Calculated properties

- Sc2ZrPd4Si4 (Immm): r2SCAN interband ε2 (3 eV) 14, interband ε2 (5 eV) 8.6